band alignment (HSE06, as a correction to r²SCAN+rVV10) predicts that a (311)-oriented surface of orthorhombic PbTi2O6 (Pbcn, orthorhombic) (against: TiO2) has a limiting barrier from rutile TiO2 by HSE06 of -0.26 eV.